formula & symmetry & method & remark & net moment [μB/formula unit] \\
\hline
FeZn$_2$ & Pnma & PBEsol & another spin order may be lower & 2.10 \\
Cu$_8$Mg$_{16}$PdIn$_7$Se$_{32}$ & P1 & r²SCAN+rVV10 & - & 0.00 \\
CrTiN$_2$ & R-3m & r2SCAN & - & 2.03 \\
UCoSb & F-43m & LDA & doubtful: the cell isn't fully relaxed; another spin order may be lower & 1.80 \\
Ca$_3$MgFe$_2$(CO$_3$)$_6$ & P-1 & r²SCAN+U & - & 0.00 \\
IrSb2C3O3F13 & P-1 & r²SCAN+rVV10 & - & 0.00 \\
Zr$_3$OS & Cmcm & PBE & - & 0.00 \\
CoPtCu & P3m1 & revPBE & another spin order may be lower & 1.93 \\
Fe$_3$Rh$_2$ & R-3m & r2SCAN & - & 11.27 \\
MgNi$_3$Ge$_2$ & P6$_3$/mmc & r2SCAN & - & 0.00 \\
inverse Heusler Fe2CoSi & F-43m & optB88-vdW & - & 4.95 \\
Cs$_2$MoF$_4$ & P4/mmm & r²SCAN+U & - & 0.00 \\
Nb$_2$FeAl$_3$ & P4$_3$32 & r2SCAN & - & 0.00 \\
NaCe2Br6 & P-31m & r²SCAN+U & - & 3.00 \\
NaBiCl4 & P21212 & r²SCAN+rVV10 & - & 0.00 \\
Li$_3$Ti$_2$VO$_6$ & C2/m & r2SCAN & - & 0.00 \\
Co$_4$Mn$_3$Fe & Im-3m & HSE06 & another spin order may be lower & 21.30 \\
Rb$_2$As$_2$Te & P2$_1$ & HSE06 & - & 0.00 \\
Th$_3$Pt$_3$As$_4$ & P3m1 & r²SCAN+rVV10 & - & 0.00 \\
La$_2$Co$_4$Cu$_5$Ag & Cmmm & r2SCAN & the magnetic order is undecided & 2.82 \\
Cr6TcOs & Pm-3 & r2SCAN & - & 0.00 \\
CePaSe2 & R-3m & r2SCAN & - & 0.3 \\
KLaCrO3 & C2 & BLYP & - & 0.00 \\
Ta$_2$Se & P4/nmm & rev-vdW-DF2 & - & 0.00 \\
BiTh$_3$Te$_2$ & P4/mmm & r²SCAN+rVV10 & - & 0.00 \\
CoPtFe & I4mm & PBEsol & - & 4.93 \\
Ni$_5$Pd & Cmmm & r2SCAN & - & 4.15 \\
Li$_3$WCu$_3$P$_4$ & P-43m & r²SCAN+rVV10 & - & 0.00 \\
TiWAs$_4$ & C2/m & r2SCAN & - & 0.00 \\
CaY$_3$Se$_3$ & Pm-3m & r2SCAN & - & 0.00 \\
MnNi$_3$N & P4/mmm & r2SCAN & - & 5.03 \\
KMo2O5 & P-1 & r²SCANh & - & 0.07 \\